crystal  space group  theory  volume of the conventional unit cell [Å³]  number of atoms in the cell  volume per atom [Å³]
AlGaP<sub>2</sub>  P3m1  MACE-MPA-0 (machine-learned potential)  83.76  4  20.94